{"formula": "cubic boron monophosphide", "experiment": "bulk modulus 175 GPa (polycrystal, 298 K)", "xc": "r2SCAN meta-GGA", "K_0 [GPa]": 169}
{"formula": "Sc4Hf3ZrN8", "sg": "R-3m", "xc": "r2SCAN meta-GGA", "K_0 [GPa]": 242}